DFT results

Within rMS-RPBEl, N3 Sc2 Ti1 (space group Immm) is found to have a cell volume of 130.5 Å³, a number of atoms in the cell of 12 and a volume per atom of 10.87 Å³.

Within DFT-LDA, Ta2Co3Ru3 (space group Fmmm) is found to have a cell volume of 408.8 Å³ and a number of atoms in the cell of 32.

Within r²SCAN, Fe2 Ge2 La3 (space group Immm) is found to have a cell volume (Z = 2) of 326.7 Å³.

Be4 Co1 Mn1 (space group F-43m) was studied in r²SCAN, where its cell volume equals 211.0 Å³, its number of formula units Z equals 4 and its volume per atom equals 8.790 Å³.

Within BLYP, O8 P2 Sr1 Ti1 (space group P-3) is found to have a cell volume (12 atoms) of 165.5 Å³.

Ge4 Pd3 Sn1 Sr2 (space group P-4m2) was studied in r²SCAN, where its cell volume equals 208.2 Å³ and its number of atoms in the cell equals 10.

Within GGA-PBE, Si4 Ti1 V1 (space group F222) is found to have a cell volume of 322.6 Å³ and a number of atoms in the cell of 24.

anatase HfO2 (space group I41/amd) was studied in PET-MAD-S 1.6+D3(BJ) (machine-learned potential), where its cell volume equals 167.6 Å³ and its number of formula units Z equals 4.

Within r²SCAN, zavaritskite (BiOF) (space group P4/nmm) is found to have a cell volume of 87.00 Å³ and a number of atoms in the cell of 6.

Within r²SCAN, Ge1 Mn2 Rh1 (space group F-43m) is found to have a cell volume (16 atoms) of 223.7 Å³ and a volume per atom of 13.98 Å³.

Within r²SCAN, O8 Pt3 Zn2 (space group C2/m) is found to have a cell volume (26 atoms) of 300.3 Å³.

Cs2 O6 Rh3 (space group C2/m) was studied in r²SCAN, where its cell volume equals 342.1 Å³ and its number of formula units Z equals 2.

Within r²SCAN, Ba1 Hf1 O6 Sn1 Sr1 (space group P42/m) is found to have a cell volume (20 atoms) of 278.2 Å³ and a volume per atom of 13.91 Å³.

Within GGA-PBE, ordered Nb0.5Ta0.5C (space group P4/mmm) is found to have a cell volume of 44.97 Å³ and a number of atoms in the cell of 4.

Within r2SCAN+rVV10, RbErP2Se7 (space group C2) is found to have a cell volume of 660.9 Å³ and a number of formula units Z of 2.

Within PET-OMat-S (machine-learned potential), L12 Fe3Pt (space group Pm-3m) is found to have a cell volume (Z = 1) of 52.24 Å³.

Within GGA-PBEsol, calcite-type GaBO3 is found to have a cell volume (hexagonal axes, Z = 6) of 258.6 Å³ and a volume per atom of 8.618 Å³.

face-centered cubic Cu was studied in GGA-PBEsol, where its cell volume equals 45.15 Å³ and its number of atoms in the cell equals 4.

Al1 Be1 Ga1 O6 Ti1 (space group Cm) was studied in GGA-PBEsol, where its cell volume equals 184.6 Å³ and its number of formula units Z equals 2.

Within r²SCAN, Mn4 Ni3 O12 Pb1 (space group Im-3) is found to have a cell volume of 382.4 Å³, a number of atoms in the cell of 40 and a volume per atom of 9.560 Å³.

Within r2SCAN+SOC, Nb1 P2 Ti3 (space group I4mm) is found to have a cell volume of 178.4 Å³ and a number of formula units Z of 2.

Within PET-OMAD-S (machine-learned potential), C1 N5 Nb3 V3 (space group Cm) is found to have a cell volume of 228.1 Å³ and a number of atoms in the cell of 24.

Within PET-OMat-S (machine-learned potential), C1 Si1 Ti2 (space group Pmn21) is found to have a cell volume of 98.23 Å³ and a number of atoms in the cell of 8.

Cd2 K1 Sn1 Tl1 (space group P4/nmm) was studied in r²SCAN, where its cell volume equals 297.4 Å³ and its number of atoms in the cell equals 10.

Within GGA-PBE, Al5 Mo2 Rh1 (space group P4/mmm) is found to have a cell volume (8 atoms) of 121.6 Å³ and a volume per atom of 15.20 Å³.

Co2 Cu1 Nb1 (space group P4/mmm) was studied in r²SCAN, where its cell volume equals 48.34 Å³ and its number of formula units Z equals 1.

As1 Bi1 Ca1 Mg2 (space group P3m1) was studied in GGA-PBE, where its cell volume equals 135.6 Å³ and its number of atoms in the cell equals 5.

Within r2SCAN+rVV10, Br3 Cs1 Pb1 (space group Cmcm) is found to have a cell volume of 744.8 Å³ and a number of formula units Z of 4.

Bi2 O6 Ti1 Zn1 (space group R3) was studied in r²SCAN, where its cell volume (hexagonal axes, Z = 3) equals 383.4 Å³.

Within r²SCAN, As4 Cr1 Os1 (space group P2/m) is found to have a cell volume of 104.1 Å³, a number of atoms in the cell of 6 and a volume per atom of 17.35 Å³.

AlB2-type HfB2 (space group P6/mmm) was studied in r²SCAN, where its cell volume equals 29.58 Å³, its number of formula units Z equals 1 and its volume per atom equals 9.859 Å³.

Within r²SCAN, Li2AuF5 (space group P4/ncc) is found to have a cell volume of 455.0 Å³, a number of atoms in the cell of 32 and a volume per atom of 14.22 Å³.